Calculated properties

* YMn4Se8 [R-3m, #166]: r2SCAN unit cell volume (hexagonal axes, 39 atoms) 950.0 Å³
* Sc2PtGa3 [P3m1, #156]: r2SCAN unit cell volume 107.6 Å³, number of atoms in the cell 6, volume per atom 17.94 Å³
* Ca2SbBr [P4/mmm, #123]: PBEsol unit cell volume 118.8 Å³, number of formula units Z 1, volume per atom 29.69 Å³
* 1T-ZrSe2 [P-3m1]: r2SCAN+D4 unit cell volume (Z = 1) 78.18 Å³
* Ac3Mg2NbO9 [P-3c1, #165]: r2SCAN unit cell volume (Z = 2) 396.0 Å³
* ZrAgIn [Cmcm, #63]: PBEsol unit cell volume (Z = 4) 237.6 Å³
* HfGa [Cmcm, #63]: r2SCAN unit cell volume (8 atoms) 147.7 Å³
* FeB-type YNi [Pnma]: LDA unit cell volume (Z = 4) 148.9 Å³
* Ba2PbP2 [Cmc2_1, #36]: PBEsol unit cell volume (Z = 4) 624.8 Å³
* Li9NSe3 [Pm-3m, #221]: LDA unit cell volume (Z = 1) 173.2 Å³
* HfTiZr2S8 [C222, #21]: AM05 unit cell volume 526.1 Å³, number of formula units Z 2, volume per atom 21.92 Å³
* VAlO3 [P6_3/mmc, #194]: PBEsol unit cell volume (Z = 2) 96.26 Å³